According to SevenNet-l3i5 (machine-learned potential), Sn₃SiO₈ [C2, #5] has a unit cell volume of 321.3 Å³ and a number of formula units Z of 2.

At the DFT-r2SCAN level, NbSi₂N₄ [P6₃/mmc, #194] shows a unit cell volume (Z = 2) of 151.3 Å³ and a volume per atom of 10.81 Å³.

According to r2SCAN+U, the barium molybdenum fluoride BaMoF₅ [C2/c, #15] has a unit cell volume of 548.0 Å³ and a number of formula units Z of 4.

At the DFT-r2SCAN level, the barium strontium germanide Ba₂SrGe₆ [Immm, #71] shows a unit cell volume of 550.4 Å³ and a number of formula units Z of 2.

According to DFT-r2SCAN, GaMo₄CP₂ [P-3m1, #164] has a unit cell volume (8 atoms) of 112.4 Å³ and a volume per atom of 14.05 Å³.

According to DFT-r2SCAN, the scandium gallium nitride ScGaN₂ [P4/mmm, #123] has a unit cell volume of 42.38 Å³ and a number of formula units Z of 1.

According to DFT-r2SCAN, rock-salt CaSe [Fm-3m] has a unit cell volume of 209.8 Å³, a number of formula units Z of 4 and a volume per atom of 26.23 Å³.

According to DFT (LDA), the Ag-Cu-Al compound AgCu₂Al [P-6m2, #187] has a unit cell volume of 53.02 Å³ and a number of formula units Z of 1.